DFT (PBEsol) gives HfTiRuN3 (I4mm) a c-axis resistivity–mean free path product of 62.87 10⁻¹⁶ Ω m².
DFT (r2SCAN) predicts that Mg2WCu3 (P4/mmm) (on the lattice of Mg2WRh3) has a c-axis resistivity–mean free path product of 17.98 10⁻¹⁶ Ω m².